DFT results

We ran DFT-HSE06 on cubic Al<sub>5</sub>AgS<sub>8</sub> (space group F-43m) and found that its volume of the conventional unit cell is 1034 Å³ and its number of formula units Z is 4. We ran r2SCAN+rVV10 on wolframite-type TaGaO<sub>4</sub> and found that its conventional cell volume is 126.2 Å³ and its number of formula units Z is 2. We ran DFT-HSE06 on tetragonal Ag<sub>2</sub>BaGeSe<sub>4</sub> (space group I-42m) and found that its volume of the conventional unit cell is 434.0 Å³ and its number of formula units Z is 2. When rhombohedral Si<sub>2</sub>I (space group R-3m) is calculated with r2SCAN+rVV10, the volume of the unit cell (hexagonal axes, Z = 6) is 481.3 Å³ and the volume per atom is 26.74 Å³. We ran DFT-r2SCAN on Mg2Nb2O7 (space group P21/c) and found that its cell volume (44 atoms) is 498.1 Å³. We ran DFT-r2SCAN on BaRh2Ge2 (space group I4/mmm) and found that its volume of the conventional unit cell (Z = 2) is 213.8 Å³. When Ba2Sb2O5 (space group P21/m) is calculated with DFT-HSE06, the unit cell volume (Z = 2) is 381.1 Å³. When rock-salt CaS is calculated with DFT-PBE, the cell volume V (Z = 4) is 186.8 Å³ and the volume per atom is 23.35 Å³. We ran PET-OMat-S (machine-learned potential) on L1₁-ordered CuPt and found that its unit cell volume (hexagonal axes) is 83.52 Å³, its number of formula units Z is 3 and its volume per atom is 13.92 Å³. We ran DFT-PBE on tetragonal AlInMgS<sub>4</sub> (space group I-4) and found that its unit cell volume is 338.2 Å³, its number of formula units Z is 2 and its volume per atom is 24.16 Å³. We ran DFT-r2SCAN on orthorhombic Bi<sub>2</sub>CdBa<sub>2</sub> (space group Cmc2<sub>1</sub>) and found that its volume of the unit cell (Z = 4) is 806.8 Å³. We ran DFT-PBEsol on GeSe2 (space group Pbcn) and found that its cell volume V (Z = 4) is 271.8 Å³. We ran MS1 on tetragonal Ag<sub>2</sub>BaSiS<sub>4</sub> (space group I-42m) and found that its unit cell volume (16 atoms) is 374.9 Å³. When orthorhombic SnCuAg<sub>2</sub> (space group Pmm2) is calculated with PET-OMAD-S (machine-learned potential), the unit cell volume is 134.0 Å³ and the number of atoms in the cell is 8. When triclinic Cr<sub>4</sub>Al<sub>3</sub>MnO<sub>12</sub> (space group P-1) is calculated with r2SCAN+U, the volume of the conventional unit cell (Z = 2) is 372.8 Å³. We ran BEEF-vdW on orthorhombic Cd<sub>4</sub>OS<sub>3</sub> (space group Pmn2<sub>1</sub>) and found that its unit-cell volume (16 atoms) is 384.5 Å³. We ran DFT-r2SCAN on cubic La<sub>2</sub>SbSe (space group Fd-3m) and found that its volume of the unit cell is 2034 Å³, its number of formula units Z is 16 and its volume per atom is 31.79 Å³. We ran DFT-r2SCAN on TiNb4In (space group Cmmm) and found that its conventional cell volume is 218.9 Å³ and its number of atoms in the cell is 12. We ran r2SCAN+rVV10 on C9H12Cu2N8O3 (space group P-1) and found that its unit cell volume (68 atoms) is 663.7 Å³. When monoclinic Ga<sub>4</sub>Pd<sub>4</sub>NbZr<sub>3</sub> (space group Cm) is calculated with DFT-r2SCAN, the conventional cell volume (Z = 2) is 399.1 Å³. We ran DFT-PBE on orthorhombic Ga<sub>3</sub>PAsSb (space group Imm2) and found that its unit cell volume is 296.1 Å³ and its number of atoms in the cell is 12. When rhombohedral SnGeO<sub>3</sub> (space group R3m) is calculated with MACE-MPA-0 (machine-learned potential), the unit cell volume (hexagonal axes) is 218.2 Å³ and the number of formula units Z is 3. We ran PET-MAD-S 1.6 (machine-learned potential) on tetragonal AuRbC<sub>2</sub> (space group P4/mmm) and found that its cell volume V is 104.4 Å³ and its number of formula units Z is 1. When Sr2ZnGe2O7 (space group P-421m) is calculated with DFT-r2SCAN, the cell volume (Z = 2) is 355.9 Å³ and the volume per atom is 14.83 Å³. When monoclinic FeCoBa<sub>4</sub>N<sub>4</sub> (space group Cm) is calculated with DFT-r2SCAN, the unit cell volume (20 atoms) is 415.2 Å³ and the volume per atom is 20.76 Å³. We ran DFT-r2SCAN on rhombohedral Sn<sub>7</sub>Cd<sub>2</sub>Te<sub>10</sub> (space group R3m) and found that its unit-cell volume (hexagonal axes) is 1911 Å³ and its number of formula units Z is 3. We ran DFT-PBEsol on monoclinic GaIn<sub>3</sub>As<sub>3</sub>Sb (space group Cm) and found that its volume of the unit cell is 453.6 Å³ and its number of formula units Z is 2. When CsKGa2Cl8 (space group R-3) is calculated with r2SCAN+rVV10, the cell volume V (hexagonal axes) is 1079 Å³ and the number of formula units Z is 3. We ran rev-vdW-DF2 on trigonal In<sub>2</sub>Mg<sub>2</sub>S<sub>5</sub> (space group P-3m1) and found that its cell volume V is 202.4 Å³, its number of formula units Z is 1 and its volume per atom is 22.49 Å³. We ran MACE-MPA-0 (machine-learned potential) on cubic Cu<sub>2</sub>O (space group Pn-3m) and found that its unit cell volume is 79.05 Å³ and its number of formula units Z is 2. We ran DFT-HSE06 on SnNbO4 (space group Cm) and found that its volume of the conventional unit cell is 314.9 Å³ and its number of formula units Z is 4. We ran DFT-HSE06 on trigonal Bi<sub>2</sub>AcLi<sub>2</sub>Rb (space group P-3m1) and found that its unit cell volume is 201.2 Å³, its number of atoms in the cell is 6 and its volume per atom is 33.54 Å³.